DFT results

[r2SCAN with HSE06 band edges] K4Er3ScO8 in R-3m, Ba on K's site, site 9e at 0.5 0 0 (remark: further charges may be stable): number of unpaired electrons (q = +1) = 0.00, number of unpaired electrons (q = 0) = 1
[DFT-r2SCAN] Cu4Al3 in C2/m: DOS near E_F (about ±0.2 eV) = 0.246 states/eV per atom, relative energy E_rel (reference: Immm structure) = 17.70 meV atom⁻¹
[MGGAC] rhombohedral KNbO3 in R3m, -1% biaxial strain in the (11-20) plane: computed bandgap = 2.73 eV
[r2SCAN+U] Ra2YCo3O7 in P2/m: net μ_spin (SOC) = 2.42 μB per formula unit